With DFT-PBEsol, we obtain for ScPt<sub>2</sub> in I4/mmm a cell volume of 99.18 Å³ and a number of atoms in the cell of 6.
With DFT-PBEsol, we obtain for CsAg<sub>2</sub>RhF<sub>6</sub> in R-3 a unit-cell volume (hexagonal axes) of 522.4 Å³, a number of atoms in the cell of 30 and a volume per atom of 17.41 Å³.